DFT results

Within DFT-r2SCAN, huntite-type YFe3B4O12 (R32, #155) (remark: other calculations of this phase find no net moment) is found to have a total spin moment of 5.0 μB per formula unit. MoFeSi (Pnma, #62) was studied in DFT-r2SCAN, where its total spin moment equals 0.00 μB per formula unit. Within DFT-r2SCAN, CeRu4As12 (Im-3) is found to have a total spin moment of 0.00 μB per formula unit. behierite (TaBO4) was studied in DFT-PBEsol, where its total spin moment equals 0.00 μB per formula unit. NbPt6V3Te3Se9S8 (P3, #143) was studied in DFT-r2SCAN (remark: the magnetic order is undecided), where its total spin moment equals 4.02 μB per formula unit. Y3MoO6 (R-3, #148) was studied in mBEEF (remark: other calculations of this phase find no net moment), where its total spin moment equals 3.0 μB per formula unit. ZnScSe (P4/nmm, #129) was studied in DFT-r2SCAN, where its total spin moment equals 0.00 μB per formula unit. Within r2SCAN+rVV10, Zn3Te2I2 (Fmm2, #42) is found to have a total spin moment of 0.00 μB per formula unit. Within DFT-r2SCAN, BeAl7Ta16O48 (Amm2) is found to have a total spin moment of 1.00 μB per formula unit. Within DFT-HSE06, gamma-Si3N4 (Fd-3m) is found to have a total spin moment of 0.00 μB per formula unit. Zr2PbC MAX phase was studied in DFT-r2SCAN, where its total spin moment equals 0.00 μB per formula unit. Within DFT-r2SCAN, NiTi3N4 (P21/m, #11) (remark: the magnetic order is undecided) is found to have a total spin moment of 0.00 μB per formula unit. Mg4BAsSe4 (Cm, #8) was studied in r2SCAN+rVV10, where its total spin moment equals 0.00 μB per formula unit. Within DFT-r2SCAN, Ga3Si5P2 (Pmm2) is found to have a total spin moment of 0.00 μB per formula unit. Within r2SCAN+U, RbKFe4O8 (P312, #149) is found to have a total spin moment of 0.00 μB per formula unit. MnCoGe (P63/mmc, #194) was studied in DFT-r2SCAN, where its total spin moment equals 4.35 μB per formula unit. Within rev-vdW-DF2, TaHS2 (P63/mmc, #194) is found to have a total spin moment of 0.00 μB per formula unit. In2RuTaO8 (P2/c, #13) was studied in DFT-r2SCAN, where its total spin moment equals 0.00 μB per formula unit. Ba2OSe (P4/nmm, #129) was studied in DFT-r2SCAN, where its total spin moment equals 0.00 μB per formula unit. Within r2SCAN0, SrPdZr7O16 (P1) (remark: the magnetic order is undecided) is found to have a total spin moment of 2.0 μB per formula unit. Co4CuPt3Ni6 (P1) was studied in DFT-PBEsol (remark: another spin order may be lower), where its total spin moment equals 11.72 μB per formula unit. Co2BeSi (Fm-3m) was studied in DFT-PBEsol, where its total spin moment equals 0.00 μB per formula unit. Within r2SCAN+rVV10, AgNO3 (R-3c, #167) is found to have a total spin moment of 0.00 μB per formula unit. Within r2SCAN+rVV10, BiInS3 (P21/m, #11) is found to have a total spin moment of 0.00 μB per formula unit. Within r2SCAN+rVV10, CaV2O5 (Cmcm, #63) is found to have a total spin moment of 0.00 μB per formula unit. Ba2ZnN2 (I4/mmm, #139) was studied in r2SCAN+rVV10, where its total spin moment equals 0.00 μB per formula unit. TiScO3 (R3c, #161) was studied in MS2, where its total spin moment equals 1.01 μB per formula unit. Within DFT-r2SCAN, Ti2VMo2 (I4/mmm, #139) (remark: the magnetic order is undecided) is found to have a total spin moment of 0.00 μB per formula unit. Within DFT-r2SCAN, ScMnCo2 (P4/mmm, #123) is found to have a total spin moment of 4.50 μB per formula unit. Within r2SCAN+rVV10, L12 Mn3Ge (Pm-3m, #221) (remark: other calculations of this phase find no net moment) is found to have a total spin moment of 9.36 μB per formula unit. CoAl (P63/mmc, #194) was studied in DFT-PBE (remark: another spin order may be lower), where its total spin moment equals 0.65 μB per formula unit. Within DFT-r2SCAN, Fe3Pb (P4mm, #99) (remark: not the ground state) is found to have a total spin moment of 0.00 μB per formula unit.